{"compound": "orthorhombic CaFeB4", "space_group": "Cmmm", "method": "DFT (r2SCAN)", "mean Bader basin volume (Ca) [Å³]": 10.5, "mean Bader basin volume (Fe) [Å³]": 9.8, "mean Bader basin volume (B) [Å³]": 9.0}